Q: What does DFT (PBEsol) give for ScInGaCrO<sub>6</sub> [R3] (remark: another spin order may be lower)?
A: The magnetic moment is 3.0 μB/formula unit.

Task: estimate the r2SCAN meta-GGA result for NbFe<sub>2</sub>Rh<sub>3</sub> [P4/mmm] (remark: the magnetic order is undecided).
Answer: total magnetic moment 0.00 μB per formula unit

Task: estimate the DFT (PBE) result for Fe<sub>2</sub>CoPd [Pmmm] (remark: another spin order may be lower).
Answer: net moment 7.34 μB/formula unit

Task: estimate the r2SCAN meta-GGA result for Ba2Zn3Se5 [Cmc21].
Answer: net magnetic moment 0.00 μB/formula unit

Q: What does WC give for Fe<sub>2</sub>Ni [I4/mmm]?
A: The magnetic moment is 5.34 μB/formula unit.

Task: estimate the HSE06 hybrid DFT result for MnCoLiAu<sub>6</sub> [Cm] (remark: doubtful: the cells may be in different spin or electronic states, so their differences needn't come from the stated change; another spin order may be lower).
Answer: total spin moment 7.21 μB/formula unit

Q: What does r2SCAN meta-GGA give for K<sub>9</sub>Ca<sub>3</sub>Rh<sub>4</sub>Si<sub>4</sub> [Fmmm]?
A: The total magnetization is 0.00 μB per formula unit.

Q: What does HSE06 hybrid DFT give for Fe<sub>3</sub>Pt<sub>2</sub>Ni [P3m1] (remark: another spin order may be lower)?
A: The total magnetization is 11.29 μB per formula unit.

Q: What does r2SCAN meta-GGA give for RhCo<sub>3</sub>Ir<sub>5</sub> [Imm2] (remark: another spin order may be lower)?
A: The total magnetization is 5.96 μB per formula unit.

Task: estimate the DFT (PBEsol) result for AlCu<sub>4</sub>Ce [Cmmm].
Answer: magnetic moment 0.58 μB per formula unit

Task: estimate the DFT (PBEsol) result for Pt<sub>6</sub>Mn<sub>5</sub>Ru [C2/m] (remark: not the ground state).
Answer: magnetic moment 17.99 μB per formula unit

Task: estimate the r2SCAN meta-GGA result for Ta<sub>3</sub>Al<sub>2</sub>Si<sub>4</sub> [C2].
Answer: magnetic moment 0.00 μB per formula unit